WAl₄ (Cm) | OFR2 | net moment 0.00 μB per formula unit
Ba3PbV2O8 (Amm2) | HSE06 (remark: another spin order may be lower) | net moment 2.00 μB per formula unit